tetragonal MgLa₆In (P4/mmm, no. 123) / PET-OMAD-S (machine-learned potential) / volume of the conventional unit cell 249.8 Å³ / number of formula units Z 1
cubic YTiO₃ (Pm3̄m, no. 221) / PBE / volume of the conventional unit cell 58.66 Å³ / number of atoms in the cell 5
rhombohedral Ga₂Al₃As₄Sb (R3m, no. 160) / PBEsol / volume of the conventional unit cell (hexagonal axes) 721.7 Å³ / number of formula units Z 3
Cu2GeO3 (Cc) / r²SCAN / volume of the conventional unit cell (24 atoms) 298.3 Å³